Simulation summary

SevenNet-0 (machine-learned potential) gives rhombohedral Fe4CoAl2 (R-3m, rhombohedral) a conventional cell volume (hexagonal axes, 21 atoms) of 245.5 Å³.

MS2 gives hexagonal W2AlC (P6_3/mmc, hexagonal) a conventional cell volume (8 atoms) of 103.2 Å³.

vdW-DF2 predicts that SrB4O7 (Pmn21) has a conventional cell volume of 212.9 Å³ and a number of atoms in the cell of 24.

GGA-PBEsol gives tetragonal CsRbH2 (P4/mmm, tetragonal) a volume of the conventional unit cell of 114.5 Å³ and a number of atoms in the cell of 4.

HSE predicts that tetragonal Mg3Sc4Ru (P4/mmm, tetragonal) has a unit cell volume of 174.6 Å³ and a number of atoms in the cell of 8.

GGA-PBE predicts that In4PN3 (P-43m) has a volume of the conventional unit cell of 147.1 Å³, a number of formula units Z of 1 and a volume per atom of 18.39 Å³.

r²SCAN gives orthorhombic LaSb2O (Pmn2_1, orthorhombic) a volume of the conventional unit cell (Z = 2) of 209.4 Å³.

HSE predicts that ScRu2 (Fd-3m) has a cell volume V of 382.7 Å³, a number of atoms in the cell of 24 and a volume per atom of 15.94 Å³.

PET-OMat-S (machine-learned potential) predicts that SrRu2As2 (I4/mmm) has a cell volume V (10 atoms) of 202.1 Å³.

r2SCAN+rVV10 predicts that monoclinic Ge2SbTe4 (C2/m, monoclinic) has a cell volume V of 421.8 Å³, a number of atoms in the cell of 14 and a volume per atom of 30.13 Å³.

rev-vdW-DF2 predicts that delafossite PdCrO2 has a volume of the conventional unit cell (hexagonal axes, Z = 3) of 133.0 Å³.

r2SCAN+rVV10 predicts that cubic Rb2Pb2Se3 (I2_13, cubic) has a unit-cell volume (Z = 4) of 1075 Å³ and a volume per atom of 38.39 Å³.

HSE predicts that orthorhombic BiGaO4 (Cmmm, orthorhombic) has a unit cell volume of 139.6 Å³, a number of formula units Z of 2 and a volume per atom of 11.63 Å³.

r²SCAN predicts that monoclinic K4HClBr2 (P2/m, monoclinic) has a cell volume V of 255.8 Å³, a number of atoms in the cell of 8 and a volume per atom of 31.98 Å³.

r2SCAN+rVV10 gives rhombohedral HfNbZrS6 (R3, rhombohedral) a unit-cell volume (hexagonal axes, Z = 3) of 577.3 Å³.

HSE predicts that tetragonal BaCaAg2S2F2 (P4mm, tetragonal) has a unit-cell volume of 153.9 Å³ and a number of formula units Z of 1.

r²SCAN predicts that tetragonal BaCa2Cu (P4/mmm, tetragonal) has a unit cell volume of 142.7 Å³, a number of atoms in the cell of 4 and a volume per atom of 35.68 Å³.

r2SCAN+rVV10 gives tetragonal K2IrBr6 (I4/m, tetragonal) a unit cell volume of 523.6 Å³, a number of atoms in the cell of 18 and a volume per atom of 29.09 Å³.

GGA-PBEsol predicts that rhombohedral CsBiF4 (R-3m, rhombohedral) has a unit cell volume (hexagonal axes) of 351.3 Å³, a number of atoms in the cell of 18 and a volume per atom of 19.52 Å³.

GGA-PBEsol predicts that rhombohedral BaBiO3 (R-3) has a cell volume (hexagonal axes) of 491.2 Å³, a number of formula units Z of 6 and a volume per atom of 16.37 Å³.

PET-OMat-S (machine-learned potential) gives orthorhombic RbKAgP (Ama2, orthorhombic) a volume of the unit cell (Z = 4) of 496.6 Å³.

r²SCAN predicts that rhombohedral Ta5C2N3 (R-3m, rhombohedral) has a volume of the conventional unit cell (hexagonal axes, 30 atoms) of 326.3 Å³.

HSE predicts that tetragonal TiPt2Ni (I-4m2, tetragonal) has a unit cell volume of 111.1 Å³ and a number of formula units Z of 2.

r²SCAN gives rhombohedral BeB2 (R-3m, rhombohedral) a cell volume (hexagonal axes, Z = 6) of 121.1 Å³.

r²SCAN predicts that monoclinic Rb2Lu2Ti3O10 (P2_1/c, monoclinic) has a conventional cell volume (34 atoms) of 442.7 Å³.

r²SCAN gives trigonal BaSr2MgSi2O8 (P-3m1, trigonal) a cell volume of 183.4 Å³, a number of formula units Z of 1 and a volume per atom of 13.10 Å³.

GGA-PBE gives orthorhombic TaSi2 (Cmcm, orthorhombic) a cell volume V of 182.0 Å³ and a number of formula units Z of 4.

DFT-LDA predicts that Zn2SeTe (P-4m2) has a cell volume V of 95.95 Å³ and a number of atoms in the cell of 4.

PET-MAD-S 1.6 (machine-learned potential) gives orthorhombic Mo3Rh5 (Amm2, orthorhombic) a unit cell volume of 228.7 Å³, a number of atoms in the cell of 16 and a volume per atom of 14.30 Å³.

GGA-PBE gives orthorhombic Mg2Au (Pnma, orthorhombic) a unit cell volume of 233.6 Å³, a number of formula units Z of 4 and a volume per atom of 19.47 Å³.

r2SCAN+rVV10 predicts that orthorhombic ThAlH2 (Cmcm, orthorhombic) has a unit cell volume (16 atoms) of 215.4 Å³.

r²SCAN predicts that cubic K4AgCd3F12 (Im-3m, cubic) has a volume of the conventional unit cell of 672.0 Å³ and a number of atoms in the cell of 40.